| compound | space group | method | convex hull distance ΔE_hull [meV atom⁻¹] | cohesion energy [eV per atom] | density ρ [g/cm^3] |
|---|---|---|---|---|---|
| CaNa₅Br₇ | Cmcm | r²SCAN+rVV10 | 16 | 3.30 | 3.44 |